Within r²SCAN+U, KTi(SO4)2·H2O [P21/m] is found to have a m*_DOS (electrons) of 5.9 m₀, a conduction-band effective DOS at 300 K of 3.6e+20 cm⁻³, an E(next same-spin CB) − E(lowest CB) of 0.01 eV, an absolute energy difference between the majority- and minority-spin conduction band edges of 0.65 eV, a hole mass of 16 m₀ and a valence-band density-of-states effective mass of 13 m₀.

C₁₂H₁₀N₂O₄S [P1̄] was studied in r²SCAN+rVV10, where its m*_DOS (electrons) equals 12 m₀, its conduction-band effective DOS at 300 K equals 1e+21 cm⁻³, its spacing of the two lowest CBs equals 0.13 eV, its hole mass equals 5.1 m₀, its valence-band density-of-states effective mass equals 8.3 m₀ and its valence-band effective DOS at 300 K equals 5.9e+20 cm⁻³.

Within r²SCAN+rVV10, CsRbSr₂Bi₂ [P4mm] is found to have a m*_DOS (electrons) of 0.20 m₀, a conduction-band effective DOS at 300 K of 2.2e+18 cm⁻³, a spacing of the two lowest CBs of 0.95 eV, a hole mass of 1.3 m₀, a valence-band density-of-states effective mass of 1.2 m₀ and a valence-band effective DOS at 300 K of 3.3e+19 cm⁻³.

Cs₂USBr₅ [I4mm] was studied in r²SCAN+U, where its m*_DOS (electrons) equals 10 m₀, its conduction-band effective DOS at 300 K equals 8.4e+20 cm⁻³, its E(next same-spin CB) − E(lowest CB) equals 0.00 eV, its hole mass equals 4.0 m₀, its valence-band density-of-states effective mass equals 6.6 m₀ and its valence-band effective DOS at 300 K equals 4.3e+20 cm⁻³.

Mg₂FeTaO₆ [R3] was studied in r²SCAN+U, where its m*_DOS (electrons) equals 26 m₀, its conduction-band effective DOS at 300 K equals 3.3e+21 cm⁻³, its E(next same-spin CB) − E(lowest CB) equals 0.02 eV, its hole mass equals 4.5 m₀, its valence-band density-of-states effective mass equals 5.0 m₀ and its valence-band effective DOS at 300 K equals 2.8e+20 cm⁻³.

K₂PtCl₄F₂ [I4/mmm] was studied in r2SCAN, where its m*_DOS (electrons) equals 2.0 m₀, its conduction-band effective DOS at 300 K equals 7.1e+19 cm⁻³, its spacing of the two lowest CBs equals 1.01 eV, its hole mass equals 3.7 m₀, its valence-band density-of-states effective mass equals 8.4 m₀ and its valence-band effective DOS at 300 K equals 6.1e+20 cm⁻³.

Within r²SCAN+U, RaY₂CoO₅ [Immm] is found to have a m*_DOS (electrons) of 0.77 m₀, a conduction-band effective DOS at 300 K of 1.7e+19 cm⁻³, an E(next same-spin CB) − E(lowest CB) of 0.26 eV, a hole mass of 5.2 m₀, a valence-band density-of-states effective mass of 8.0 m₀ and a valence-band effective DOS at 300 K of 5.7e+20 cm⁻³.

CsRbZnSn [P2₁/m] was studied in r2SCAN, where its m*_DOS (electrons) equals 1.3 m₀, its conduction-band effective DOS at 300 K equals 3.8e+19 cm⁻³, its spacing of the two lowest CBs equals 0.49 eV, its hole mass equals 1.9 m₀, its valence-band density-of-states effective mass equals 3.8 m₀ and its valence-band effective DOS at 300 K equals 1.9e+20 cm⁻³.

Within r²SCAN+rVV10, Rb3K2AgBr6 [C2/m] is found to have a m*_DOS (electrons) of 0.39 m₀, a conduction-band effective DOS at 300 K of 6.2e+18 cm⁻³, a spacing of the two lowest CBs of 2.31 eV, a hole mass of 13 m₀, a valence-band density-of-states effective mass of 19 m₀ and a valence-band effective DOS at 300 K of 2e+21 cm⁻³.

Within r2SCAN, RbBa₂(N₃)₅ [P2/c] is found to have a m*_DOS (electrons) of 2.0 m₀, a conduction-band effective DOS at 300 K of 7.2e+19 cm⁻³, a spacing of the two lowest CBs of 0.05 eV, a hole mass of 7.6 m₀, a valence-band density-of-states effective mass of 6.3 m₀ and a valence-band effective DOS at 300 K of 4e+20 cm⁻³.

C₁₃H₇F₄N [P2₁] was studied in r²SCAN+rVV10, where its m*_DOS (electrons) equals 8.3 m₀, its conduction-band effective DOS at 300 K equals 6e+20 cm⁻³, its spacing of the two lowest CBs equals 0.00 eV, its hole mass equals 4.9 m₀, its valence-band density-of-states effective mass equals 7.3 m₀ and its valence-band effective DOS at 300 K equals 5e+20 cm⁻³.

Na2ZrI6 [R-3] was studied in r²SCAN+rVV10, where its m*_DOS (electrons) equals 6.5 m₀, its conduction-band effective DOS at 300 K equals 4.1e+20 cm⁻³, its spacing of the two lowest CBs equals 0.02 eV, its hole mass equals 0.83 m₀, its valence-band density-of-states effective mass equals 1.1 m₀ and its valence-band effective DOS at 300 K equals 2.7e+19 cm⁻³.